formula	symmetry	system	theory	result
(0001) YCo3 surface	R-3m, rhombohedral	top layer Co, then Y	r2SCAN meta-GGA	work function φ 3.19 eV
CaIn2ZrO6	R3, rhombohedral	-	r2SCAN meta-GGA	electron Fröhlich coupling constant 1.48; Eb (electron polaron) 110 meV; polaron-renormalized electron effective mass 0.53 m_e; mean LO phonon frequency ωLO 73 meV
Sr2HfSnO6	C2/m, monoclinic	-	r2SCAN meta-GGA	min. optical phonon freq. at Γ (imag. as negative) 65.32 cm-1; orientationally averaged electronic relative permittivity εr,∞ 3.931; orientationally averaged refractive index in the long-wavelength limit 1.983
SrIr2Sb2	P2_1/m, monoclinic	-	r2SCAN meta-GGA	electronic DOS at the Fermi energy 0.50 per eV per atom